First-principles data

At the r2SCAN+DMFT at 600 K, paramagnetic level, K2NiF4-type Sr2FeO4 shows an instantaneous local moment from dynamical mean-field theory of 2.284 Bohr magnetons.